DFT results

- Y6Mg23Si (Fm-3m): DFT (r2SCAN) real dielectric function ε1(633 nm) -9.4, imaginary part of the dielectric function at 633 nm 23
- YSi2 (P6/mmm): DFT (r2SCAN) nearest-neighbour Si–Si distance 2.35 angstrom, closest Y–Si contact distance 3.08 angstrom
- monoclinic LiTiSi₂O₆ (#15): r2SCAN+U and HSE06 wavenumber ν̃ of the most intense IR line 867 cm^-1, band strength A of the most intense IR absorption 1424 km/mol, total infrared absorption intensity 8827 km/mol, highest infrared-active longitudinal optical mode frequency 1184 cm^-1
- orthorhombic TmNiGa (#62): DFT (r2SCAN) cell volume per atom 17.0 A^3/atom
- triclinic C₁₆H₃₈Br₂N₂O₂ (#2): r2SCAN+rVV10 elastic stiffness constant C44 4.2 GPa, elastic stiffness constant C55 9.8 GPa, elastic stiffness constant C66 9.2 GPa, elastic stiffness constant C14 2.9 GPa, elastic stiffness constant C15 4.3 GPa, elastic stiffness constant C16 5.1 GPa
- monoclinic ScNb₂O₆ (#14): DFT (r2SCAN) cell volume per atom 11.9 A^3/atom
- trigonal Sc₄ZrN₂ (#156): DFT (r2SCAN) (remark: the magnetic order is undecided) maximum atomic magnetic moment μ_max 0.13 μ_B, net magnetization 0.02 T, magnitude of the spin polarization at the Fermi level 10 %, energy of the lowest non-ferromagnetic order relative to the ferromagnetic state 0.0 meV per magnetic atom
- tetragonal Cs₂CaH₄ (#139), wavelength: 248, thickness: 2000, diameter: 50, bias: 3, gap: HSE06, bands: semilocal: AMSET (on r2SCAN's bands) photodiode electron mobility μn 61.4 cm²/Vs, hole drift mobility in the photodiode 21.4 cm²/Vs
- monoclinic Ba₆AsP₂Cl₃ (#12): r2SCAN+rVV10 electron effective mass at 2° from c* 0.46 m_0, effective electron mass m*e (⊥ to that direction) 0.48 m_0
- tetragonal YSn₂N₃ (#139): DFT (PBEsol) cell volume per atom 14.2 A^3/atom
- orthorhombic Sc₃TiAs₄ (#65): DFT (r2SCAN) cell volume per atom 19.6 A^3/atom
- tetragonal FePd₆Bi (#123): DFT (r2SCAN) average QTAIM atomic volume of Fe 11.0 Å^3, average QTAIM atomic volume of Pd 16.2 Å^3, average QTAIM atomic volume of Bi 18.5 Å^3
- hexagonal In₂TaAlB₈ (#191): hybrid DFT (HSE06) wavenumber of the lowest-lying optical phonon at the Brillouin zone centre (negative if imaginary) -57.86 cm^-1
- cubic Rb₂NaBiF₆ (#225), mobile holes (h⁺): HSE06+SOC (remark: The holes are so heavy that they may hop rather than move in bands, which the calculation assumes) (PF/τ)_max (300 K) 19 ×10¹⁰ W/(m K² s), (PF/τ)_max (600 K) 22 ×10¹⁰ W/(m K² s), (PF/τ)_max (900 K) 21 ×10¹⁰ W/(m K² s)
- HfPd4Zn2Ga (P4/mmm): DFT (r2SCAN) L* 70, colour parameter a* 3, b* -5, chroma C* 6
- tetragonal ScZr₆In (#123): DFT (r2SCAN) EFG tensor eigenvalue Vzz for Sc -1.46 ×10²¹ V/m², asymmetry parameter η of the Sc EFG tensor 0.00, magnitude of the Sc quadrupole coupling constant 7.75 MHz, highest zero-field quadrupole resonance frequency of the Sc nuclei 1.66 MHz, EFG tensor eigenvalue Vzz for In 3.68 ×10²¹ V/m², asymmetry parameter η of the In EFG tensor 0.00
- tetragonal Be₃Ga₈GeSi₂B₂As₁₆ (#81): HSEsol cell volume per atom 19.7 A^3/atom
- tetragonal SrMgPdGe₂ (#119): BLYP D(E) averaged from about 0.2 eV below to about 0.2 eV above EF 0.377 states/eV per atom
- tetragonal Y₂CoPt₃Ga₄ (#115): DFT (r2SCAN) enthalpy of formation -0.89 eV atom⁻¹
- alpha-silver neptunyl(V) selenite: r2SCAN shifted to the HSE06 gap RI (long-wavelength limit) 1.92, high-frequency dielectric constant ε∞ 3.69, RI at 589 nm 1.95, optical birefringence (λ → ∞) 0.127, Δn at 589 nm 0.133, Abbe value 44
- trigonal K₃InV₂Cl₉ (#164): r2SCAN+U+rVV10 enthalpy of formation -1.70 eV atom⁻¹
- orthorhombic CsRbAgCl₄ (#63): r2SCAN+rVV10 interband contribution to ε2 at 0.5 eV 14, interband contribution to ε2 at 0.75 eV 5.1, interband contribution to ε2 at 1 eV 0.85, interband contribution to ε2 at 1.25 eV 0.39, interband contribution to ε2 at 1.5 eV 0.56, interband contribution to ε2 at 2 eV 0.71
- Au2CdGeS3Se (Cm): SevenNet-0 (machine-learned potential) enthalpy of formation -0.25 eV atom⁻¹
- AgHg2AlSe4 (I-42m): r2SCAN+rVV10 percent change in lattice parameter a per 1% change in volume 0.27, axial strain εc (%) at a volume strain of 1% 0.45